Computed values

| formula | space group | functional | result |
|---|---|---|---|
| AsTeBr | P3m1 | r²SCAN+rVV10 | exfoliation energy (E_exf) 21.7 meV Å⁻² |
| LiGeI₃ | P3m1 | r²SCAN+rVV10 | exfoliation energy (E_exf) 16.3 meV Å⁻² |
| PtS₂ | P2₁/c | r²SCAN+D4 | exfoliation energy (E_exf) 23.8 meV Å⁻² |
| Co2O3 | C2/m | r²SCAN+U+rVV10 | exfoliation energy (E_exf) 28.8 meV Å⁻² |
| LaPBr | C2/m | r²SCAN+rVV10 | exfoliation energy (E_exf) 14.0 meV Å⁻² |
| NbSe₂ | P6₃/mmc | vdW-DF-cx | exfoliation energy (E_exf) 29.6 meV Å⁻²; ionisation energy of a free-standing layer 5.64 eV; total magnetic moment per area of an isolated single layer 0 μB per nm²; theoretical band gap shift of the free-standing single layer relative to the bulk 0.00 eV; work function difference ΔΦ between the two faces of a free-standing layer 0.00 eV |
| GaSbTe | Pmc2₁ | rev-vdW-DF2 | exfoliation energy (E_exf) 14.8 meV Å⁻² |
| LuOCl | R3̄m | r²SCAN+rVV10 | exfoliation energy (E_exf) 13.8 meV Å⁻² |
| Cd(NH₂)I | Pmma | optB86b-vdW | exfoliation energy (E_exf) 20.6 meV Å⁻²; ionisation energy of a free-standing layer 5.69 eV; total magnetic moment per area of an isolated single layer 0 μB per nm²; theoretical smallest direct bandgap minus fundamental bandgap of an isolated layer 0.00 eV; theoretical band gap shift of the free-standing single layer relative to the bulk 0.30 eV |
| BiScGeTe₄ | P2₁/m | r²SCAN+rVV10 | exfoliation energy (E_exf) 28.9 meV Å⁻²; exfoliation energy excluding the vdW contribution 13.1 meV Å⁻² |
| CsRbO | C2/m | vdW-DF-cx | exfoliation energy (E_exf) 9.3 meV Å⁻² |
| CrO(OH) | Cmc21 | r²SCAN+U+rVV10 | exfoliation energy (E_exf) 62.9 meV Å⁻² |